Calculated properties

crystal, space group, method, result
ordered Hf0.5Ti0.5SeTe, P3m1, LDA, unit-cell volume (6 atoms) 144.4 Å³
MgCu2In, Fm-3m, r2SCAN, unit cell volume (Z = 4) 249.7 Å³; volume per atom 15.61 Å³
CuAl7, Cmmm, r2SCAN+D3(BJ)+SOC, volume of the conventional unit cell (16 atoms) 240.9 Å³; volume per atom 15.06 Å³
Na4BaP2, R-3m, r2SCAN, cell volume V (hexagonal axes) 530.5 Å³; number of formula units Z 3; volume per atom 25.26 Å³
Ba2PbTi3O9, P4/mmm, MACE-MPA-0+D3(BJ) (machine-learned potential), unit cell volume (15 atoms) 190.3 Å³
calcite-type vanadium borate, -, MACE-MPA-0 (machine-learned potential), "volume of the conventional unit cell (hexagonal axes, 30 atoms) 280.8 Å³"
Pd2CuCd, I4/mmm, r2SCAN, volume of the unit cell 120.9 Å³; number of formula units Z 2; volume per atom 15.11 Å³
Au3Cu3Ga2, Pmmm, PET-OMat-S (machine-learned potential), cell volume (8 atoms) 121.6 Å³
CsHf2ZrTiN5, R3m, r2SCAN+rVV10, "cell volume (hexagonal axes, 30 atoms) 398.1 Å³"
anatase-type tin dioxide, -, PBEsol, volume of the conventional unit cell (12 atoms) 165.1 Å³
TaNb, Pm-3m, PBEsol, unit cell volume 35.22 Å³; number of formula units Z 1; volume per atom 17.61 Å³
B6O3N4, P-62m, r2SCAN, volume of the unit cell 420.8 Å³; number of atoms in the cell 39
ZrSi2C3, Imm2, PBEsol, unit cell volume 144.4 Å³; number of formula units Z 2
orthorhombic antimony(III) oxide, Pccn, r2SCAN+D4, unit cell volume (20 atoms) 330.2 Å³
SnPtS4, C2/m, rVV10, unit cell volume 259.4 Å³; number of formula units Z 2
NaPd3O4, Pm-3n, PBE, unit cell volume 187.8 Å³; number of atoms in the cell 16
MoCo2, Cmcm, r2SCAN, unit cell volume (12 atoms) 147.1 Å³
Mg2PdAg, P4/mmm, PBE, unit cell volume 69.45 Å³; number of atoms in the cell 4
FeAlGe, I4mm, SCAN, unit cell volume 77.15 Å³; number of atoms in the cell 6; volume per atom 12.86 Å³
Ta4NbMoC3, P3m1, LDA, volume of the unit cell (9 atoms) 119.5 Å³; volume per atom 13.28 Å³
ordered Al0.75In0.25P0.5As0.5, Fmm2, PBEsol, unit cell volume 728.8 Å³; number of atoms in the cell 32
Hg3PbS4, Pm-3m, PBEsol, unit-cell volume 172.9 Å³; number of formula units Z 1
LiZrPtIn, F-43m, r2SCAN, cell volume V 275.6 Å³; number of atoms in the cell 16
Pd4SiP, I41/amd, r2SCAN, cell volume (24 atoms) 368.9 Å³
defect stannite HgIn2Te4, -, AM05, cell volume V 492.9 Å³; number of atoms in the cell 14; volume per atom 35.21 Å³
YCuPb, P63mc, r2SCAN, volume of the unit cell (6 atoms) 134.4 Å³
Si5GeSn4, I-4m2, PET-OMat-S (machine-learned potential), volume of the conventional unit cell 534.0 Å³; number of atoms in the cell 20
C4HN5, P21/c, rVV10, unit-cell volume (40 atoms) 489.4 Å³
Au2WSiTe5, P-4m2, r2SCAN+rVV10, cell volume V 228.6 Å³; number of formula units Z 1
CsTlHgS2, P2/c, PET-OMAD-S (machine-learned potential), volume of the unit cell (10 atoms) 343.3 Å³
Y15Bi4Mg5AsSe15, R-3m, r2SCAN+rVV10, "unit-cell volume (hexagonal axes, Z = 3) 3025 Å³; volume per atom 25.21 Å³"
Ti5BSn3, P63/mcm, r2SCAN, cell volume V (18 atoms) 308.2 Å³